rhombohedral CsGeBr3 / r2SCAN / conventional cell volume (hexagonal axes): 552.2 Å³ / number of atoms in the cell: 15
WOsPt (P21/m) / r2SCAN / conventional cell volume: 178.9 Å³ / number of formula units Z: 4
HfPt2S5Se (P3m1) / rVV10 / conventional cell volume: 188.3 Å³ / number of formula units Z: 1 / volume per atom: 20.92 Å³
BaTa4O11 (P6322) / r2SCAN / conventional cell volume (32 atoms): 430.7 Å³ / volume per atom: 13.46 Å³
SnB2TiSe6 (R-3) / revTPSS / conventional cell volume (hexagonal axes): 700.9 Å³ / number of atoms in the cell: 30
Zn3STe2 (Cc) / PET-MAD-S 1.6 (machine-learned potential) / conventional cell volume: 604.8 Å³ / number of formula units Z: 4 / volume per atom: 25.20 Å³
PtHgF6 (R-3) / r2SCAN / conventional cell volume (hexagonal axes, 24 atoms): 339.2 Å³
Sb2As2Te3 (R-3m) / r2SCAN+D4 / conventional cell volume (hexagonal axes): 601.6 Å³ / number of formula units Z: 3
HfTiTaSn (P4mm) / LDA / conventional cell volume: 73.76 Å³ / number of atoms in the cell: 4
RbIBr2 (P63/mmc) / r2SCAN / conventional cell volume: 437.4 Å³ / number of formula units Z: 2 / volume per atom: 54.67 Å³
ThCr2Si2-type BaRu2As2 / r2SCAN / conventional cell volume (10 atoms): 214.8 Å³ / volume per atom: 21.48 Å³
Zn2MnV3O8 (C2/m) / r2SCAN+U / conventional cell volume: 298.8 Å³ / number of formula units Z: 2
CaGaInS4 (P4/nbm) / PBEsol / conventional cell volume (Z = 2): 312.3 Å³
BiGaO4 (P2/c) / r2SCAN / conventional cell volume (12 atoms): 137.5 Å³ / volume per atom: 11.46 Å³
Ti3Ag (Pm-3m) / BLYP / conventional cell volume: 71.06 Å³ / number of formula units Z: 1
CeOs5B3 (Pm) / r2SCAN / conventional cell volume: 118.8 Å³ / number of atoms in the cell: 9